Simulation summary

At the r2SCAN+U+rVV10 level, TlMoHCl₆ (P1) shows an electrons per atom (filled shells, Tl 6s) of 2.0, a band centre from the valence band top (filled shells, Tl 6s) of -3.13 eV, an electrons per atom (filled shells, Tl 6p) of 0.7, an electrons per atom (filled shells, Mo 4d) of 4.4, an electrons per atom (filled shells, H 1s) of 0.5 and a band centre from the valence band top (filled shells, H 1s) of -6.41 eV.
According to r2SCAN+U, Rb3Np2O5F2 (Cmmm) has an electrons per atom (filled shells, Rb 4p) of 5.9, a band centre from the valence band top (filled shells, Rb 4p) of -10.46 eV, an electrons per atom (filled shells, Np 6d) of 1.5, a band centre from the valence band top (filled shells, Np 6d) of -3.74 eV, an electrons per atom (filled shells, Np 5f) of 3.7 and a band centre from the valence band top (filled shells, Np 5f) of -1.23 eV.
According to r2SCAN+rVV10, ordered BiSb₀.₅As₁.₅ (Pmmn) has an electrons per atom (filled shells, Bi 6s) of 1.9, a band centre from the Fermi level (filled shells, Bi 6s) of -10.98 eV, an electrons per atom (filled shells, Bi 6p) of 2.6, a band centre from the Fermi level (filled shells, Bi 6p) of -3.74 eV, an electrons per atom (filled shells, Sb 5s) of 1.8 and a band centre from the Fermi level (filled shells, Sb 5s) of -9.07 eV.
At the r²SCAN level, La₂In₈Ga (P4/mmm) shows an electrons per atom (filled shells, In 5p) of 1.7, a band centre from the Fermi level (filled shells, In 5p) of -2.89 eV, an electrons per atom (filled shells, Ga 4s) of 1.1, a band centre from the Fermi level (filled shells, Ga 4s) of -6.55 eV, an electrons per atom (filled shells, Ga 4p) of 2.1 and a band centre from the Fermi level (filled shells, Ga 4p) of -4.14 eV.
According to r²SCAN, BaAg₂GaAl (Imm2) has an electrons per atom (filled shells, Ga 4p) of 2.7, a band centre from the Fermi level (filled shells, Ga 4p) of -2.28 eV, an electrons per atom (filled shells, Al 3p) of 2.5 and a band centre from the Fermi level (filled shells, Al 3p) of -2.44 eV.
According to r²SCAN, Ba₂NiPt₆P (R3̄m) has an electrons per atom (filled shells, P 3p) of 3.7 and a band centre from the Fermi level (filled shells, P 3p) of -5.32 eV.
At the r²SCAN level, Ca2Cu4InGa3 (P-4m2) shows an electrons per atom (filled shells, Ga 4s) of 1.4, a band centre from the Fermi level (filled shells, Ga 4s) of -6.34 eV, an electrons per atom (filled shells, Ga 4p) of 2.8 and a band centre from the Fermi level (filled shells, Ga 4p) of -2.54 eV.
At the r²SCAN level, KHgAsO4 (I-4) shows an electrons per atom (filled shells, As 4p) of 1.2, a band centre from the valence band top (filled shells, As 4p) of -4.13 eV, an electrons per atom (filled shells, O 2p) of 5.1 and a band centre from the valence band top (filled shells, O 2p) of -2.00 eV.
According to r2SCAN+U+rVV10, Rb₂KCrI₆ (R3̄) has an electrons per atom (filled shells, I 5p) of 5.5 and a band centre from the valence band top (filled shells, I 5p) of -1.24 eV.
At the r²SCAN level, Sc4MgCo (F-43m) shows an electrons per atom (filled shells, Sc 3d) of 1.9, a band centre from the Fermi level (filled shells, Sc 3d) of -1.16 eV, an electrons per atom (filled shells, Co 3d) of 8.0 and a band centre from the Fermi level (filled shells, Co 3d) of -1.66 eV.
At the r2SCAN+rVV10 level, C₁₆H₁₀F₂N₂ (P2₁/c) shows an electrons per atom (filled shells, F 2p) of 5.3 and a band centre from the valence band top (filled shells, F 2p) of -6.12 eV.
At the r2SCAN+rVV10 level, La6Si2Te3Se (C2/m) shows an electrons per atom (filled shells, Te 5s) of 1.6, a band centre from the Fermi level (filled shells, Te 5s) of -11.78 eV, an electrons per atom (filled shells, Te 5p) of 4.4, a band centre from the Fermi level (filled shells, Te 5p) of -3.50 eV, an electrons per atom (filled shells, Se 4p) of 4.5 and a band centre from the Fermi level (filled shells, Se 4p) of -4.19 eV.
At the r2SCAN+rVV10 level, Sn₃SeS₂ (C2/c) shows an electrons per atom (filled shells, Sn 5s) of 1.9, a band centre from the Fermi level (filled shells, Sn 5s) of -6.35 eV, an electrons per atom (filled shells, Sn 5p) of 1.7, an electrons per atom (filled shells, Se 4p) of 4.5, a band centre from the Fermi level (filled shells, Se 4p) of -3.84 eV and an electrons per atom (filled shells, S 3p) of 4.6.
At the r2SCAN+rVV10 level, HgC12N6H8Cl2 (P-1) shows an electrons per atom (filled shells, H 1s) of 0.7, a band centre from the valence band top (filled shells, H 1s) of -6.06 eV, an electrons per atom (filled shells, Cl 3p) of 5.6 and a band centre from the valence band top (filled shells, Cl 3p) of -1.62 eV.
At the r²SCAN level, Ca₂Pt₂ZnIn₃ (Cm) shows an electrons per atom (filled shells, Pt 5d) of 9.2, a band centre from the Fermi level (filled shells, Pt 5d) of -3.30 eV, an electrons per atom (filled shells, Zn 3d) of 10, a band centre from the Fermi level (filled shells, Zn 3d) of -7.19 eV, an electrons per atom (filled shells, In 5s) of 1.3 and a band centre from the Fermi level (filled shells, In 5s) of -5.77 eV.
At the r²SCAN level, MgIrGa (I4mm) shows an electrons per atom (filled shells, Ir 5d) of 8.3, a band centre from the Fermi level (filled shells, Ir 5d) of -3.17 eV, an electrons per atom (filled shells, Ga 4s) of 1.3, a band centre from the Fermi level (filled shells, Ga 4s) of -7.15 eV, an electrons per atom (filled shells, Ga 4p) of 2.6 and a band centre from the Fermi level (filled shells, Ga 4p) of -4.05 eV.